Simulation summary

SrCu2ZnAl (space group Imm2) was studied in r2SCAN, where its formation energy equals -0.15 eV per atom.
Within HSE06, ZnIn3AsTe4 (space group P1) (P1-type order, 44% pairs of dissimilar atoms) is found to have a formation energy of -0.47 eV per atom.
Within r2SCAN, K2InBr5 (space group C2) is found to have a formation energy of -1.61 eV per atom.
Heusler LuCu2In (space group Fm-3m) was studied in r2SCAN, where its formation energy equals -0.35 eV per atom.
Within r2SCAN+U, VO2 (vanadium dioxide) (space group Cc) is found to have a formation energy of -2.38 eV per atom. In experiments on V2O4 (P21/c), the formation enthalpy is -342 kcal/mol (298 K).
La5Ga4 (space group C2/m) was studied in HSE06 (remark: doubtful: it includes the strain energy of another functional's geometry), where its formation energy equals -0.61 eV per atom.
Within PET-OMat-S (machine-learned potential), TaNbV10 (space group C2/m) is found to have a formation energy of 0.04 eV per atom.
InSnPS6 (space group R3) was studied in MACE-MPA-0 (machine-learned potential), where its formation energy equals -0.16 eV per atom.
Within PET-OMat-S (machine-learned potential), Mg6AuAg (space group I4/mmm) is found to have a formation energy of -0.22 eV per atom.
Ag6TeF12 (space group R-3) was studied in r2SCAN, where its formation energy equals -1.46 eV per atom.
Within r2SCAN, Sc4RhIn (space group F-43m) is found to have a formation energy of -0.59 eV per atom.
Within r2SCAN, AgP3O9 (space group C222_1) is found to have a formation energy of -1.75 eV per atom.